Computed values

Within r2SCAN + spin-orbit coupling, holes in Cu$_{2}$ZnSiSe$_{2}$S$_{2}$ in C2, no. 5 is found to have a S (900 K, doping 1e+18 cm⁻³) of 760 μV/K, a S (900 K, doping 1e+19 cm⁻³) of 571 μV/K, a S (900 K, doping 1e+20 cm⁻³) of 376 μV/K and a S (900 K, doping 1e+21 cm⁻³) of 195 μV/K. CB electrons in W$_{3}$MoSe$_{8}$ in P$\bar{6}$m2, no. 187 was studied in r2SCAN + spin-orbit coupling (remark: The undoped crystal's own electrons and holes change the coefficient by 10 μV/K or more up to 10¹⁸ per cm³ at 900 K, and the second set's often at heavier doping and lower temperature too. Those values hang on the gap, and on giving electrons and holes the same relaxation time. r2SCAN usually makes a gap too narrow. HSE06 gives these bands a gap of 1.31 eV), where its S (900 K, doping 1e+18 cm⁻³) equals -519 μV/K, its S (900 K, doping 1e+19 cm⁻³) equals -523 μV/K, its S (900 K, doping 1e+20 cm⁻³) equals -330 μV/K and its S (900 K, doping 1e+21 cm⁻³) equals -148 μV/K.